Calculated properties

| compound | symmetry | method | optical reflectivity R at 450 nm [%] | optical reflectivity R at 550 nm [%] | optical reflectivity R at 633 nm [%] | optical reflectivity R at 650 nm [%] |
|---|---|---|---|---|---|---|
| SrLaCu₄ | Pmmm | r2SCAN | 49 | 46 | 64 | 66 |